Calculated properties

Formula  Space group  Case  Theory  Longest Ge bond length in the first coordination shell [Å]  ε<sub>⊥</sub> (normal to the (001) plane) [%]
orthorhombic ZnGeN2  Pna21  +2.25% biaxial strain in the (001) plane  r2SCAN  1.888  -1.086